Compound & Space group & Theory & Result \\
\hline
orthorhombic LaAuO₃ & No. 40 & SevenNet-l3i5 (machine-learned potential) & shear modulus (VRH average) 39.86 GPa; E_Hill 105.0 GPa; Poisson's ratio from the Hill-averaged bulk and shear moduli 0.317; longitudinal sound velocity v_l (polycrystalline) 4.262 km s⁻¹; transverse elastic wave velocity in the polycrystal 2.205 km s⁻¹; Debye characteristic temperature from elastic data 294.4 K \\
rhombohedral TlSiP & No. 160 & PET-OMAD-S (machine-learned potential) & shear modulus (VRH average) 29.13 GPa; E_Hill 75.42 GPa; second-order elastic constant C11 97.94 GPa; second-order elastic constant C12 43.09 GPa; second-order elastic constant C13 35.77 GPa; second-order elastic constant C33 126.8 GPa \\